Calculated properties

crystal  symmetry  system  theory  remark  result
cesium cadmium nitrite  R3  -  r2SCAN  -  band-gap shift per unit pressure -40.0 meV/GPa; theoretical slope of E<sub>g</sub> versus the natural logarithm of volume 1.40 eV; theoretical volume deformation potential of the minimum direct band gap 1.45 eV; incompressibility K 35.0 GPa
Y<sub>2</sub>MgIr<sub>5</sub>B<sub>2</sub>  P4/mbm  -  r2SCAN  -  reflectance at a wavelength of 450 nm 51 %; reflectance at a wavelength of 550 nm 53 %; reflectance at a wavelength of 633 nm 51 %; reflectance at a wavelength of 650 nm 52 %
delafossite LuAgO<sub>2</sub>  -  temp. 600 K  r2SCAN  -  a-axis lattice thermal conductivity of a single 100 nm grain 3.7 W/mK; lattice contribution to the thermal conductivity along b within one grain of size 100 nm 3.7 W/mK; c-axis κ<sub>ph</sub> within one 100 nm crystallite 3.9 W/mK
Sr<sub>4</sub>As<sub>2</sub>O(110)/KHoS<sub>2</sub>(0001)  -  -  r2SCAN+rVV10 with HSE06 band edges  4f levels left out  ΔE<sub>v</sub> (Sr<sub>4</sub>As<sub>2</sub>O relative to KHoS<sub>2</sub>) 1.41 eV; ΔE<sub>c</sub> (Sr<sub>4</sub>As<sub>2</sub>O relative to KHoS<sub>2</sub>) -0.02 eV
Ti<sub>2</sub>FeIr<sub>2</sub>CuGa<sub>2</sub>  P-4m2  -  r2SCAN  -  B<sub>0</sub> 189 GPa
Ca6MgIn5  Cmmm  -  r2SCAN  -  average Bader volume per Ca atom 15.9 Å3; average Bader volume per Mg atom 27.4 Å3; average Bader volume per In atom 43.9 Å3
Cu<sub>3</sub>CdTi<sub>4</sub>O<sub>12</sub>  Im-3  -  r2SCAN+U  -  average spin moment per Cu atom including induced moments 1 Bohr magnetons
Cs<sub>2</sub>CoBr<sub>4</sub>Cl<sub>2</sub>  Immm  -  r2SCAN+U+rVV10  -  Co local moment 2.03 Bohr magnetons; Br local moment -0.13 Bohr magnetons; Cl local moment -0.08 Bohr magnetons